optB86b-vdW+U gives half-Heusler LuPdBi a conventional cell volume of 288.0 Å³ and a number of atoms in the cell of 12.
r2SCAN+rVV10 predicts that Ba2CdSb2 (space group Cmc21) has a conventional cell volume (Z = 4) of 755.6 Å³.
r2SCAN+rVV10 predicts that double perovskite Ba2EuSbO6 has a conventional cell volume (Z = 4) of 610.8 Å³.
DFT (r2SCAN) predicts that Bi2UO6 (space group P-3m1) has a conventional cell volume (9 atoms) of 125.0 Å³.
r2SCAN+rVV10 predicts that Ta5VPtSb (space group Pmm2) has a conventional cell volume of 137.6 Å³ and a number of atoms in the cell of 8.
hybrid DFT (HSE06) gives TlCu2Se3 (space group Cc) a conventional cell volume of 568.8 Å³ and a number of atoms in the cell of 24.
PET-OMat-S (machine-learned potential) gives ordered Ge0.5Sn2.5N4 (space group Pm) a conventional cell volume of 226.1 Å³, a number of atoms in the cell of 14 and a volume per atom of 16.15 Å³.
DFT (LDA) predicts that rock-salt CrN (remark: not the ground state) has a conventional cell volume of 64.76 Å³ and a number of formula units Z of 4.
SevenNet-0 (machine-learned potential) gives La2PbSnO6 (space group R3) a conventional cell volume (hexagonal axes) of 508.0 Å³, a number of atoms in the cell of 30 and a volume per atom of 16.93 Å³.
r2SCAN+D3(BJ) predicts that NaHSe (space group P21/m) has a conventional cell volume (6 atoms) of 111.8 Å³.
r2SCAN+D3(BJ) predicts that ScOI (space group C2/m) has a conventional cell volume (Z = 8) of 535.3 Å³.
PET-MAD-S 1.6 (machine-learned potential) predicts that RuCu2Al6 (space group Cmmm) has a conventional cell volume (36 atoms) of 584.3 Å³.
SevenNet-0 (machine-learned potential) gives LiTaO2 (space group P63/mmc) a conventional cell volume of 78.07 Å³ and a number of formula units Z of 2.
DFT (r2SCAN) predicts that Pa3P4 (space group I-43d) has a conventional cell volume of 570.1 Å³ and a number of formula units Z of 4.
DFT (r2SCAN) predicts that LaHf2NbC2N2 (space group R-3m) has a conventional cell volume (hexagonal axes, Z = 3) of 312.0 Å³.
DFT (r2SCAN) predicts that YNiCd (space group P-62m) has a conventional cell volume of 178.0 Å³ and a number of atoms in the cell of 9.